First-principles data

* ordered Hf0.5Ti0.5MoO5 (No. 2): r2SCAN+D3(BJ) mean electron mass 1.21 m_e
* Mg2Cd8S6TeSe3 (Pm): HSE06 calculated smallest direct gap 1.708 eV